Computed values

Within r²SCAN, Y substituting for Al paired with the O vacancy in α-Al2O3 is found to have a binding energy Eb (positive = bound) for Y_{Al}⁰ + V_{O}²⁺ -> (Y_{Al}-V_{O})²⁺ of 1.03 eV, a binding energy Eb (positive = bound) for Y_{Al}⁰ + V_{O}⁺ -> (Y_{Al}-V_{O})⁺ of 1.18 eV, a binding energy Eb (positive = bound) for Y_{Al}⁰ + V_{O}⁰ -> (Y_{Al}-V_{O})⁰ of 0.90 eV, a binding energy Eb (positive = bound) for Y_{Al}⁰ + V_{O}⁻ -> (Y_{Al}-V_{O})⁻ of 1.90 eV and a binding energy Eb (positive = bound) for Y_{Al}⁰ + V_{O}²⁻ -> (Y_{Al}-V_{O})²⁻ of 2.00 eV.
Co4CuAl5 (space group P4/mmm) was studied in r²SCAN, where its shortest Co–Al bond length equals 2.44 angstrom and its shortest Cu–Al bond length equals 2.56 angstrom.
Zn2Sc3InO8 (space group R-3m) was studied in MACE-MPA-0 (machine-learned potential), where its minimum optical phonon frequency ω_min at the Γ point (imaginary modes negative) equals 90.43 cm⁻¹.
Within r²SCAN+rVV10, Lu2CCl2 (space group R-3m) (at 600 K) is found to have a median MFP of heat-carrying phonons of 25 nm, a median vg of heat-carrying phonons of 2.4 km/s and a median heat-carrier lifetime of 7.4 ps.
Within DD-RSH-CAM with spin-orbit coupling, Y2CF2 (space group P-3m1) is found to have a computed bandgap energy of 2.30 eV.
Within the RPA on formation and cohesion (on r²SCAN's orbitals), HfTi3N (space group Pmn21) is found to have a RPA cohesive energy of 5.74 eV per atom.
Within r²SCAN, YNi2GeP (space group I4mm) (remark: metallic, and in good metals electrons carry most of the heat) is found to have a κel at 300 K from the Wiedemann–Franz relation of 44 W/(m·K), a bulk-to-shear modulus ratio of 1.90, a vl of 5.90 km/s, a transverse elastic wave velocity vt of 3.28 km/s, an average speed of sound of 3.65 km/s, a TD of 442 K and a lower limit of lattice thermal conductivity of 1.1 W/(m·K).
GaAlP2 (space group R-3m) (+2% isotropic strain within the (0001) plane) was studied in GGA-PBEsol, where its cell parameter a equals 3.914 angstrom, its length of lattice vector c equals 38.43 angstrom, its density equals 3.101 g cm⁻³, its average nearest-neighbor distance equals 2.314 angstrom, its min. Al–1NN distance equals 2.410 angstrom and its longest center-to-vertex distance in the Al coordination polyhedron equals 2.592 angstrom.